HSE06+D3(BJ) predicts that BaSbSe2F in P2_1/c, #14 has a computed band-gap energy of 1.95 eV.

r²SCAN shifted to the HSE06 gap predicts that InAl(BO3)2 in R-3, #148 has a refractive index at 589 nm (E ⊥ c) of 1.80 and a refractive index nc at 589 nm of 1.73.

r²SCAN+rVV10 predicts that HgZnTe2 in Pmc21 has an energy above the ground-state hull of 13 meV/atom, an atomisation energy per atom of 2.19 eV/atom, a calculated density of 6.93 g/cm^3 and a SOC-corrected formation energy of -0.339 eV/atom.

r2SCAN gives Li4MgReO6 in C2, #5 an energy separation to the next valence band of the same spin of 2.28 eV.

r²SCAN+U predicts that CuTiO3 in Cc has an elastic shear modulus of 61 GPa and an E of 162 GPa.

SevenNet-l3i5 (machine-learned potential) gives InGaPBi in P3m1 a formation enthalpy of -0.09 eV/atom.

r2SCAN gives ScCo2Si4 in Pnma, #62 a real part of the dielectric constant at a wavelength of 633 nm of 13 and an imaginary permittivity ε″ at 633 nm of 20.

AMSET without the carriers' screening of phonons (r²SCAN's bands fitted to HSE06's, with spin-orbit coupling) predicts that ordered Bi2Te1.5S1.5 in R3m, #160 has a μp at 600 K from AMSET of 24 cm2/V·s, a maximum p-type power factor at 600 K from AMSET of 5.1 μW/(cm K²), a Seebeck coefficient calculated with AMSET at 600 K and a hole concentration of 10¹⁹ cm⁻³ of 118 uV/K, a ZT_max (p-type, T = 600 K, κph assumed) of 0.21, a second-best-axis μp at 600 K computed with AMSET of 31 cm2/V·s and an intrinsic hole–polar-phonon scattering rate at 600 K of 146.8 per ps.

N12 gives Na3TaSe3S in Cm, #8 a formation enthalpy of -0.89 eV/atom.

r²SCAN+rVV10 predicts that ordered Sn0.5Ge0.5Se in P2_1/m, #11 has a DOS at the Fermi level of 0.002 per eV per atom.

MACE-MPA-0 (machine-learned potential) predicts that TaV2Nb2Si10 in I4/mmm, #139 has a lowest zone-centre optic mode frequency (negative when imaginary) of 67.09 1/cm.

PBEsol predicts that YGa2 in Fd-3m, #227 has a computed band-gap energy of 0.00 eV. Measurements on YGa2 (C32, P6/mmm) find a band gap of 0 eV (a metal, no gap).

r²SCAN+rVV10 predicts that SrLa2Se3 in Immm has a DOS at the Fermi level of 0.44 per eV per atom.

r2SCAN gives Mg2InNbN4 in Pmn2_1, #31 an avg. Bader charge (Mg) of 1.70 e, an avg. Bader charge (In) of 1.56 e, an avg. Bader charge (Nb) of 2.35 e and an avg. Bader charge (N) of -1.83 e.

r2SCAN predicts that rutile iridium oxide (-2% [110] uniaxial strain) has a bulk resistivity at room temperature of 8.3 μΩ cm. As measured, unstrained IrO2 (P42/mnm) has a resistivity of 50 μΩ cm (300 K).

HSE06 predicts that La_i diffusion in wurtzite zinc oxide (triply positive) (remark: In r2SCAN a form with the displaced host atom further from the guest, or the host further rearranged, lies up to 0.5 eV below the lowest compact form; this method missed its lab check) has a migration barrier in all three dimensions of 1.27 eV.

r²SCAN+rVV10 predicts that Rb3Y3NpS8 in R-3m, #166 has a rubidium electric field gradient (Vzz) of -6.16 ×10²¹ V/m², a Rb-site field-gradient asymmetry parameter of 0.48, a magnitude of the Rb quadrupole coupling constant of 19.9 MHz, a max. NQR freq. (Rb) of 10.3 MHz, an yttrium electric field gradient (Vzz) of 2.40 ×10²¹ V/m² and an Y-site field-gradient asymmetry parameter of 0.07.

r2SCAN predicts that Co3Sb4O6F6 in R3 has an antiferromagnetic ordering temperature of 99 K, a mean-field transition temperature TMF of 160 K, a TCW of -172 K, a total magnon bandwidth W_mag of 28 meV and a maximum spin wave speed c_max of 10 km s⁻¹.

r²SCAN+rVV10 gives SbAsTe3 in C2/m, #12 (temperature: 300) a largest principal value of the r2SCAN BTE lattice thermal conductivity tensor at 300 K of 1.82 W/m·K, an isotropic average of the lattice thermal conductivity tensor at 300 K without isotopic disorder (phonon Boltzmann equation, r2SCAN meta-GGA) of 1.17 W/m·K, a four-phonon (4ph) share of scattering among the phonons responsible for heat transport at 300 K from the Peierls–Boltzmann equation in r2SCAN of 8.4 %, a phonon MFP at 50% of cumulative κL at 300 K from the Boltzmann transport equation with r2SCAN of 13.3 nm, a κph,a (300 K, r2SCAN BTE) of 0.67 W/m·K and a r2SCAN lattice thermal conductivity κL in the b direction at 300 K from the phonon Boltzmann equation of 1.82 W/m·K.

RPA predicts that 3R-zirconium dichloride in R3m, #160 (at the r2SCAN+rVV10 geometry) (remark: from hcp Zr) has a formation enthalpy of -1.87 eV/atom. Experimentally, ZrCl2 (phase not stated) has a formation enthalpy of -502 kJ/mol (298.15 K).

r²SCAN+rVV10 gives HgTe in P3221 an in-plane (ab) hole effective mass of 0.59 m0 and an effective mass of holes in the c direction of 1.4 m0. In the lab, HgTe (F-43m) shows a hole mass of 0.5 m_e (density-of-states) and a hole mass of 0.5 m_e.

PBEsol gives ordered Ta2.5Nb0.5Si2 in P4/m, #83 a longitudinal acoustic velocity (polycrystalline average) of 5.669 km s⁻¹, a shear sound speed (polycrystalline) of 3.192 km s⁻¹ and an elastic Debye temperature θD of 424.1 K.

r2SCAN gives bismuth titanate (Bi4Ti3O12) in Cc, #9 a largest squared electromechanical coupling factor for thickness-shear vibration of 49.2 %, a highest e31,f under substrate clamping of 5.64 C/m2 and a highest figure of merit for piezoelectric energy harvesting of 21.9 GPa.

r²SCAN with HSE06 band edges predicts that interstitial Cu in BaCu2Se2 in Pnma (in the growth that favours it most) has a defect formation enthalpy with the Fermi energy at midgap of 1.45 eV.